r2SCAN + SOC predicts that electron carriers in ZnAlPS [R3m] has a Seebeck coefficient α for a doping density of 1e+18/cm³ at 600 K of -577 μV K⁻¹, a Seebeck coefficient α for a doping density of 1e+19/cm³ at 600 K of -380 μV K⁻¹, a Seebeck coefficient α for a doping density of 1e+20/cm³ at 600 K of -193 μV K⁻¹ and a Seebeck coefficient α for a doping density of 1e+21/cm³ at 600 K of -65 μV K⁻¹.
r2SCAN meta-GGA gives ScNbMn4 [R3m] an E_f of -0.04 eV per atom.
r2SCAN meta-GGA predicts that NaO3 [Imm2] has a Pugh's ratio B/G of 2.43, a compressional wave velocity of 4.49 km/s, a transverse elastic wave velocity vt of 2.31 km/s, a vm of 2.59 km/s, a Debye temperature (ΘD) of 328 K and a κ_min of 0.92 W/(m K).
optB86b-vdW predicts that Cd(Te)^{0} (site 1 of 3) in MgCdSTe [P3m1] (36-atom host supercell) has a computed width of the largest electronic gap close to EF of 0.367 eV and a computed energy separation between the highest filled and lowest empty states of 0.189 eV.
r2SCAN meta-GGA predicts that PtSi3P2 [P1] (remark: signs depend on the cell's orientation) has a Pockels coefficient r63 of -0.49 pm/V, a Pockels coefficient r23 of -0.28 pm/V, a Pockels coefficient r32 of 0.25 pm/V, a Pockels coefficient r11 of -0.25 pm/V, a Pockels coefficient r42 of -0.24 pm/V and a Pockels coefficient r22 of 0.18 pm/V.
r2SCAN + SOC gives electron carriers in Sn2B2O5 [P1] a (PF/τ)_max (300 K) of 5.7 ×10¹⁰ W/(m K² s), a (PF/τ)_max (600 K) of 15 ×10¹⁰ W/(m K² s) and a (PF/τ)_max (900 K) of 21 ×10¹⁰ W/(m K² s).
r2SCAN meta-GGA gives AlB2P2As [I-4m2] an E_f of -0.26 eV per atom.
r2SCAN meta-GGA gives Y4MgAgZn2 [R-3m] an imaginary dielectric function ε2 (interband only) at 3 eV of 11 and an imaginary dielectric function ε2 (interband only) at 5 eV of 4.1.
r2SCAN meta-GGA predicts that La3AlGe2 [Pnma] has a DOS at EF of 0.57 per eV per atom.
r2SCAN meta-GGA predicts that BaNi4O8(01-12) [R-3m] (outermost layer O, subsurface O and 2 Ni, from the bulk band edges) has an E_vac − E_CBM of 5.97 eV.
PET-OMAD-S (machine-learned potential) predicts that Ta2SiGe [Amm2] has a min. optical phonon freq. at Γ (imag. as negative) of 89.22 1/cm.
r2SCAN+DMFT at 600 K with a fixed double counting gives Fe2Pd3Ge3 [P63/mcm] (double counting: fixed, bands: r2scan, kelvin: 600) a spectral weight on magnetic ions normalised to the total at the poorer edge of the DMFT energy gap, assigned 0 if there is no gap or a broad band sets it of 0.00 %.
MS2 gives Na [Im-3m] a single-crystal elastic constant C44 of 5.9 GPa and a single-crystal elastic constant C66 of 5.9 GPa. Experiment gives Na (Im-3m) a C44 of 4.2 GPa (300 K).
r2SCAN+rVV10 with HSE06 band edges gives interstitial H in chalcostibite CuSbS2 [Pnma] a zero-phonon line (ZPL) for electron capture at q = 0 of 0.88 eV and a lattice reorganization energy λ (e⁻ capture, initial q = 0) of 0.81 eV.
r2SCAN+rVV10 gives the KLaS2(10-11)/CuInS2(110) interface a work of separation of 0.577 J m-2, a shortest nearest-neighbour distance across the interface of 2.31 angstrom and a dipole potential step across the interface of -1.70 eV.
HSE06 hybrid DFT predicts that CaNiIn4(110) [Cmcm] (film 12.7 angstroms in thickness) has an E_vac − EF of 3.74 eV.